Simulation summary

- CrTiHfN3 (P3m1), neutral Cr monovacancy (VCr), 24-atom host supercell: r²SCAN (remark: not the ground state) average outward relaxation of the first-neighbor shell around the defect 0.109 angstrom, largest host-atom relaxation distance 0.139 angstrom
- Hf4InGa (P4/mcc), neutral Hf monovacancy (VHf), 24-atom host supercell: r²SCAN average outward relaxation of the first-neighbor shell around the defect -0.464 angstrom, largest host-atom relaxation distance 1.401 angstrom
- lunar caustic (AgNO3) (R-3c), neutral O monovacancy (VO), 30-atom host supercell: HSE average outward relaxation of the first-neighbor shell around the defect -0.106 angstrom, largest host-atom relaxation distance 1.236 angstrom
- Cu2SiTe4 (I-42m), neutral Si vacancy, 35-atom cell: r²SCAN average outward relaxation of the first-neighbor shell around the defect -0.542 angstrom, largest host-atom relaxation distance 0.731 angstrom
- MgMn2SnO6 (R3), neutral Mn monovacancy (VMn) (site 1 of 2), 40-atom host supercell: r²SCAN average outward relaxation of the first-neighbor shell around the defect 0.244 angstrom, largest host-atom relaxation distance 0.282 angstrom
- SrIn5 (F-43m), neutral Sr monovacancy (VSr), 24-atom host supercell: r²SCAN average outward relaxation of the first-neighbor shell around the defect -0.168 angstrom, largest host-atom relaxation distance 0.620 angstrom
- Cd8S5Te3 (Cm), neutral S monovacancy (VS) (site 2 of 5), 32-atom host supercell: HSE average outward relaxation of the first-neighbor shell around the defect -0.068 angstrom, largest host-atom relaxation distance 0.707 angstrom
- Pb2CdSnTe4 (P4mm), neutral Sn-on-Pb antisite defect (SnPb) (site 2 of 2), 32-atom host supercell: r²SCAN average outward relaxation of the first-neighbor shell around the defect -0.044 angstrom, largest host-atom relaxation distance 0.093 angstrom
- BaMg6Sn2 (P4/mmm), neutral Sn-on-Mg antisite defect (SnMg) (14-fold site), 36-atom host supercell: r²SCAN average outward relaxation of the first-neighbor shell around the defect 0.011 angstrom, largest host-atom relaxation distance 0.101 angstrom
- Sc4InBiN2 (P-6m2), neutral Sc monovacancy (VSc) (site 1 of 2), 32-atom host supercell: r²SCAN average outward relaxation of the first-neighbor shell around the defect 0.160 angstrom, largest host-atom relaxation distance 0.160 angstrom
- CaYIr2Ga (C2), neutral Ir vacancy, 35-atom cell: r²SCAN (remark: doubtful: the result may have an error that comes from the set-up or the analysis) average outward relaxation of the first-neighbor shell around the defect 0.022 angstrom
- Hf4PdCu (P4/mmm), neutral Pd-on-Cu antisite defect (PdCu), 54-atom host supercell: r²SCAN average outward relaxation of the first-neighbor shell around the defect 0.009 angstrom, largest host-atom relaxation distance 0.028 angstrom